First-principles data

TiV2O6 (C2/m) by r2SCAN+U -> distance to the convex hull 91 meV/atom, mass density 3.61 g/cm^3
Na2SrPuF8 (I-4m2) by r2SCAN+U -> distance to the convex hull 1 meV/atom, mass density 5.14 g/cm^3